r²SCAN+U predicts that Tm2Cu(SO4)2(TeO3)2 in P-1 has a heat of formation of -2.10 eV/atom.
r²SCAN + SOC gives C15 TaCo2 a local orbital moment on Ta for spin quantisation along the a axis of -0.030 μ_B and a local orbital moment on Co for spin quantisation along the a axis of 0.099 μ_B.
DFT-r2SCAN predicts that a neutral silver vacancy (VAg) in AgPdF6 in P-1 (site 1a at 0 0 0, Ag-rich) has a formation enthalpy of 4.47 eV.
r²SCAN+U gives Fr2NpO2Br4 in P21/c a calculated minimum direct band gap of 1.77 eV and a bandgap calculated with spin–orbit coupling (SOC) of 1.51 eV.
r²SCAN+rVV10 predicts that 46SnO2·28ZnO·17WO3·9SiO2 glass (remark: a learned potential made the glass) has a mass density (ρ) of 6.016 g/cc, a Young's modulus E of 86.147 GPa, an average coordination number of the cations of 5.091, an average nearest-neighbor bond length of 1.975 angstrom and a formation energy per atom (E_form) of -1.926 eV/atom.
r²SCAN+rVV10 with HSE06 band edges gives a chlorine dopant on a sulfur site (ClS) in β-HgS (in the growth that favours it most) a defect formation enthalpy with the Fermi energy at midgap of -0.24 eV.
SOGGA gives Sn2TeSe6 in C2/m (remark: doubtful: it includes the strain energy of another functional's geometry) a heat of formation of -0.25 eV/atom.
DFT-r2SCAN gives Cr3MnB4 in Pmm2 a d ln M/d ln V of 3.85 and a bulk modulus (K) of 269 GPa.
DFT-r2SCAN gives ZnPtTeO6 in P-31c a density of states effective mass for electrons of 0.40 m0, an effective density of states in the conduction band at room temperature of 6.3e+18 per cm³, an energy separation between the two lowest conduction bands of 0.99 eV, a hole effective mass mh* of 3.3 m0, a hole DOS mass mdh of 11 m0 and a NV (300 K) of 9.7e+20 per cm³.
DFT-r2SCAN predicts that CaTi(BO3)2 in R-3 has a 3d orbital population per Ti atom (occupied states) of 1.9, a titanium 3d band centre (filled states only, valence band top at zero) of -3.39 eV, a 2p orbital population per B atom (occupied states) of 1.0, a boron 2p band centre (filled states only, valence band top at zero) of -4.32 eV, a 2p orbital population per O atom (occupied states) of 5.0 and an oxygen 2p band centre (filled states only, valence band top at zero) of -2.57 eV.
DFT-HSE06 gives a F-43m InP(110)/I-42d ZnSnAs2(110) junction (remark: not checked against measurements) a valence band offset Ev(InP) − Ev(ZnSnAs2) of -0.50 eV and a conduction band offset Ec(InP) − Ec(ZnSnAs2) of 0.23 eV.
DFT-PBEsol predicts that Pb2WO5 in C2/c (remark: doubtful) has a hole effective mass (harmonic mean over directions) of 0.733 m0.
r²SCAN with HSE06 band edges gives yttrium on the copper site (YCu) in Y3Cu3Sb4 in I-43d (in the growth that favours it most) (remark: further charges may be stable) a ΔEf(q = +2) with the Fermi energy at the VBM of 5.11 eV and a ΔEf(q = +1) with the Fermi energy at the VBM of 5.59 eV.
DFT-r2SCAN gives V2Mo5Cr in Pbam a resistivity–mean free path product along the worst axis of 13.5 ×10⁻¹⁶ Ω m².
AM05 predicts that Ca4AsP7 in Cm (remark: doubtful: it includes the strain energy of another functional's geometry) has an E_mix (ref. CaAs2 and CaP2, both P21/m) of -7.199 meV atom⁻¹.
DFT-r2SCAN gives RbNiU2S4 in Cmcm a magnetization of 0.31 T and a degree of spin polarisation at the Fermi energy of 99 %.